Calculated properties

Within DFT-r2SCAN, Ga5Zn2Ag5 (C2/m, No. 12) is found to have an ω_p of 5.70 eV, a Fermi velocity v_F (rms) of 9.37 ×10⁵ m/s, a product of electrical resistivity ρ and carrier mean free path λ of 14.9 ×10⁻¹⁶ Ω m², a plasma frequency along the direction where it is lowest of 4.86 eV, a largest intraband plasma frequency of 6.49 eV and a ρλ product along the best axis of 11.6 ×10⁻¹⁶ Ω m².
Within r2SCAN+rVV10, tetradymite (Bi2Te2S) is found to have an average atomic basin volume of bismuth from Bader analysis of 25.3 Å³, an average atomic basin volume of tellurium from Bader analysis of 41.0 Å³ and an average atomic basin volume of sulfur from Bader analysis of 27.0 Å³.
Ti3TaCo4Al4 (Pmm2) (-0.5% biaxial strain in the (001) plane) was studied in DFT-PBEsol, where its atomic volume equals 13.4 Å3/atom.
PuY3Rb4Se8 (R-3m, No. 166) was studied in r2SCAN+rVV10, where its number of 4p electrons per selenium atom in filled states equals 4.9 and its mean energy of the filled selenium 4p states measured from the valence band edge equals -2.37 eV.
CoHfAs2 (P4/nmm, No. 129) was studied in DFT-r2SCAN, where its avg. Bader charge (Hf) equals 1.75 e, its avg. Bader charge (Co) equals -0.13 e and its avg. Bader charge (As) equals -0.81 e.
Within r2SCAN+rVV10, the MoTe2(001) [P2_1/m]/TeO2(101) [P4_12_12] interface (remark: this method failed a lab check: work of separation) is found to have an ideal work of separation (W_sep) of 0.25 J/m^2.
Within r2SCAN+rVV10 and PBEsol+U, CrInSe3 (Pnma, No. 62) is found to have a strongest infrared line wavenumber of 240 cm^-1, an integrated IR intensity (strongest peak) of 265 km/mol, a summed IR intensity ΣI_IR of 726 km/mol and a wavenumber of the highest-lying longitudinal polar phonon of 280 cm^-1.
A complex of a Se vacancy and Cl replacing Se in sphalerite ZnSe was studied in DFT-HSE06, where its metastable (3+/2+) triple donor level above the valence band equals 1.35 eV and its metastable (3+/2+) triple donor level below the conduction band equals 1.06 eV.